Simulation summary

Task: estimate the r2SCAN meta-GGA result for Co2AuSn4 (R-3m).
Answer: volume per atom 19.3 A^3/atom

Q: What does r2SCAN meta-GGA give for FeIr3 (P4/mmm)?
A: The volume per atom is 13.7 A^3/atom.

Task: estimate the optB88-vdW result for tetragonal Hf3Te2 (#139).
Answer: volume per atom 25.2 A^3/atom

Q: What does r2SCAN meta-GGA give for tetragonal Sc2Rh5InGe2 (#127)?
A: The volume per atom is 16.1 A^3/atom.

Q: What does r2SCAN meta-GGA give for V2WSiGe5 (P1) (-1.2% uniaxial strain along [010])?
A: The volume per atom is 14.2 A^3/atom.

Q: What does r2SCAN meta-GGA give for GdAu3O6 (C2/m)?
A: The volume per atom is 14.2 A^3/atom.

Task: estimate the r2SCAN meta-GGA result for orthorhombic TaAs2SbO10 (#42) (at 8 GPa).
Answer: volume per atom 10.8 A^3/atom

Task: estimate the r2SCAN+rVV10 result for monoclinic Ag2HgGeTe2S2 (#5).
Answer: volume per atom 26.4 A^3/atom